## Zr2Pt2S6TeSe [P1]
r2SCAN+D3(BJ) results
unit cell volume: 261.6 Å³
number of formula units Z: 1

## InGa3N3Sb [P3m1]
LDA results
cell volume V (8 atoms): 121.1 Å³

## As₂BiH₃Sr₃Zn₃ [R3, #146]
HSE results
unit-cell volume (hexagonal axes, 36 atoms): 722.8 Å³
volume per atom: 20.08 Å³

## Ga3Al5 [Cmmm]
GGA-PBEsol results
cell volume: 265.5 Å³
number of formula units Z: 2

## Ge2Te3 [C2/m]
r²SCAN results
unit cell volume: 778.4 Å³
number of formula units Z: 4

## CdHgS₂ [R3m, #160]
PET-OMAD-S (machine-learned potential) results
cell volume (hexagonal axes): 600.5 Å³
number of formula units Z: 6

## LaSe₄SiTl [P2₁/m, #11]
r2SCAN+rVV10 results
cell volume: 394.5 Å³
number of formula units Z: 2

## Ca₂CrFO₃ [P4/nmm, #129]
PBE+U results
volume of the conventional unit cell: 180.9 Å³
number of formula units Z: 2

## enargite-type copper thiophosphate
r²SCAN results
unit cell volume (Z = 2): 274.2 Å³

## L12 Rh₃Ta
GGA-PBEsol results
unit-cell volume (4 atoms): 56.89 Å³
volume per atom: 14.22 Å³

## Ca2MgSnCl8 [P2/m]
r2SCAN+rVV10 results
unit cell volume: 316.8 Å³
number of atoms in the cell: 12
volume per atom: 26.40 Å³

## Ga₄HfSc₃Ta₄ [I4mm, #107]
GGA-PBEsol results
cell volume V: 449.1 Å³
number of formula units Z: 2

## CCoHo [P4₂/mmc, #131]
r²SCAN results
cell volume V (Z = 2): 89.64 Å³

## CuMgPtSc [P4mm, #99]
r²SCAN results
volume of the unit cell (4 atoms): 66.23 Å³

## Mg₃O₄Zn [C2/m, #12]
GGA-PBEsol results
unit cell volume: 151.0 Å³
number of formula units Z: 2
volume per atom: 9.440 Å³

## 2H-tin disulfide
r2SCAN+D4 results
volume of the conventional unit cell: 69.78 Å³
number of formula units Z: 1

## BaGa₂Ni₃ [P-1, #2]
SevenNet-l3i5 (machine-learned potential) results
remark: doubtful
cell volume (Z = 2): 230.2 Å³

## Ag₂Ba₄O [P2₁/m, #11]
GGA-PBEsol results
unit cell volume (Z = 2): 518.5 Å³
volume per atom: 37.04 Å³

## Pt3Ni3P2 [P-4m2]
GGA-PBEsol results
volume of the unit cell (8 atoms): 101.3 Å³

## AlLuNY₂ [P4/mmm, #123]
MACE-MPA-0 (machine-learned potential) results
cell volume V: 106.4 Å³
number of atoms in the cell: 5

## Cu2InAlS3Se [P1]
r2SCAN+D3(BJ)+SOC results
volume of the conventional unit cell: 161.5 Å³
number of formula units Z: 1

## Al₂C₄Ti₃W₃ [P-3m1, #164]
r2SCAN+SOC results
cell volume V (12 atoms): 149.7 Å³

## Mn₂Na₂O₆Rh [C2/m, #12]
r2SCAN+U results
unit cell volume (22 atoms): 250.1 Å³
volume per atom: 11.37 Å³

## Ba₄Ni [Pm-3m, #221]
r²SCAN results
unit cell volume: 253.9 Å³
number of atoms in the cell: 5
volume per atom: 50.77 Å³